Simulation summary

In3Ga2AlSb6 (P3m1, no. 156) | DFT-PBEsol | volume of the unit cell: 378.6 Å³ | number of formula units Z: 1
Bi4Te3 (R-3m, no. 166) | r²SCAN+rVV10 | cell volume (hexagonal axes, 42 atoms): 1473 Å³